DFT results

Compound, Symmetry, Method, Result
K2ReF6, P-3m1, r2SCAN, unit cell volume 133.7 Å³; number of formula units Z 1
NiAgCu2In2, P3m1, HSEsol, cell volume 89.89 Å³; number of formula units Z 1
cubic Cs3FrCl4, "Pm-3m, #221", r2SCAN+rVV10, conventional cell volume (Z = 1) 337.7 Å³
BaCaTi2O6, Fm-3m, MACE-MPA-0+D3(BJ) (machine-learned potential), unit cell volume 489.3 Å³; number of atoms in the cell 40; volume per atom 12.23 Å³
SbAlO3, R3m, Hartree-Fock, volume of the conventional unit cell (hexagonal axes) 177.5 Å³; number of atoms in the cell 15; volume per atom 11.83 Å³
monoclinic TaCaBa2O6, "C2/m, #12", HSE06, cell volume V (20 atoms) 307.1 Å³
tetragonal VBO4, "I-4, #82", r2SCAN+rVV10, unit-cell volume 159.0 Å³; number of formula units Z 2
trigonal Au2Ti8C3N3, "P-3m1, #164", r2SCAN, unit-cell volume (Z = 1) 187.0 Å³
monoclinic manganese phosphorus trisulfide, "C2/m, #12", PBE, volume of the unit cell (20 atoms) 475.0 Å³
PdInSn2, P-3m1, PET-OMat-S (machine-learned potential), unit cell volume (Z = 1) 99.63 Å³
monoclinic Ti4B2SnPb, "P2/m, #10", MS0, volume of the unit cell (8 atoms) 130.1 Å³
C15 Ir2Lu, -, PBE0, conventional cell volume 415.0 Å³; number of atoms in the cell 24
monoclinic Mn5MgCl12, "C2/m, #12", r2SCAN+U+rVV10, cell volume V 818.3 Å³; number of formula units Z 2
orthorhombic Sc2GeO5, "Cmc21, #36", HSE12, volume of the unit cell 383.6 Å³; number of formula units Z 4; volume per atom 11.99 Å³
cubic Ac2Ge2O7, "Fd-3m, #227", r2SCAN, conventional cell volume 1161 Å³; number of atoms in the cell 88
Cs2Mg2Br2ClI3, Pm, PBEsol, unit-cell volume 358.1 Å³; number of formula units Z 1; volume per atom 35.81 Å³
orthorhombic AgLi2Sr, "Cmcm, #63", PBEsol, unit cell volume (16 atoms) 404.8 Å³; volume per atom 25.30 Å³
tetragonal Sn3Ag, "P4/mmm, #123", HSE06, unit cell volume (Z = 1) 97.95 Å³
WMoTe4, P-6m2, optB88-vdW, unit-cell volume 163.6 Å³; number of formula units Z 1
triclinic CH3NH3TlGe2Cl6, "P1, #1", r2SCAN+rVV10, unit cell volume 314.8 Å³; number of atoms in the cell 17; volume per atom 18.52 Å³
orthorhombic MoWTaNb, "Cmm2, #35", r2SCAN, unit cell volume 133.7 Å³; number of atoms in the cell 8
WSeTe, P-6m2, MACE-MPA-0+D3(BJ) (machine-learned potential), cell volume 134.2 Å³; number of formula units Z 2
tetragonal BiAuO4, "I-4, #82", PBEsol, volume of the unit cell (12 atoms) 191.0 Å³
rhombohedral nickel subsulphide, "R32, #155", SevenNet-l3i5 (machine-learned potential), "unit cell volume (hexagonal axes, Z = 3) 200.6 Å³"
monoclinic Bi5SbS3Te6, "Cm, #8", LDA, cell volume V 908.2 Å³; number of atoms in the cell 30; volume per atom 30.27 Å³
orthorhombic CoNbB2, "Pnma, #62", r2SCAN+rVV10, unit cell volume (16 atoms) 151.0 Å³
Cs2LiRhF6, P-3m1, optB88-vdW, unit-cell volume (Z = 1) 169.8 Å³; volume per atom 16.98 Å³
monoclinic Ag2SrTe2, "C2/c, #15", r2SCAN-L, unit cell volume (Z = 4) 625.7 Å³; volume per atom 31.29 Å³
Ca2YCP, P4/mmm, PET-OMAD-S (machine-learned potential), unit cell volume 108.3 Å³; number of atoms in the cell 5
Li3Al2, R-3m, PET-MAD-S 1.6 (machine-learned potential), unit cell volume (hexagonal axes) 245.3 Å³; number of atoms in the cell 15
CsAuBr3 perovskite, I4/mmm, PBE0, cell volume (Z = 4) 742.6 Å³
tetragonal RuCa2N2, "I4/mmm, #139", LDA, cell volume V 148.7 Å³; number of formula units Z 2